Simulation summary

At the PBEsol level, Cd7S5Se2 (space group R3m) shows a conventional cell volume (hexagonal axes, Z = 3) of 1081 Å³.
According to PBEsol, PdNi7 (space group P2/m) has a volume of the unit cell of 87.88 Å³, a number of formula units Z of 1 and a volume per atom of 10.99 Å³.
According to r2SCAN, GaAl5P6 (space group No. 156) has a unit cell volume (Z = 1) of 245.4 Å³.
At the r2SCAN+rVV10 level, Tl3ErBr6 (space group No. 5) shows a unit cell volume (Z = 2) of 748.0 Å³.
According to vdW-DF-C09, SO2 (space group P212121) has a unit cell volume of 181.5 Å³ and a number of formula units Z of 4.
According to PBEsol, GaGeO3 (space group No. 162) has a cell volume V of 125.3 Å³, a number of atoms in the cell of 10 and a volume per atom of 12.53 Å³.
According to PBE, Li4CTe6O (space group P-62m) has a unit cell volume (Z = 1) of 283.6 Å³ and a volume per atom of 23.63 Å³.
At the HSE06 level, Fr2TlInBr6 (space group No. 225) shows a unit cell volume (40 atoms) of 1622 Å³.
According to HSE12s+SOC, Ti4ZrV3Ge4 (space group No. 121) has a unit cell volume (24 atoms) of 376.6 Å³.
According to r2SCAN, CrVO4-type gallium phosphate has a cell volume of 247.2 Å³ and a number of atoms in the cell of 24.
At the PBEsol level, tin dioxide (SnO2) (space group No. 4) shows a unit cell volume (12 atoms) of 264.1 Å³ and a volume per atom of 22.01 Å³.
According to r2SCAN, zinc cyanamide (ZnCN2) (space group No. 122) has a conventional cell volume of 418.6 Å³ and a number of formula units Z of 8.
At the PBEsol level, SnGePb (space group No. 156) shows a unit cell volume (Z = 4) of 388.9 Å³.
According to r2SCAN, LaY3Pt3Ag (space group Pmm2) has a volume of the conventional unit cell (8 atoms) of 188.2 Å³.
According to SevenNet-l3i5 (machine-learned potential), Ta5Fe (space group No. 123) has a unit-cell volume of 101.8 Å³ and a number of atoms in the cell of 6.
At the HSE06 level, Mo3Sb (space group No. 223) shows a volume of the unit cell (Z = 2) of 129.7 Å³.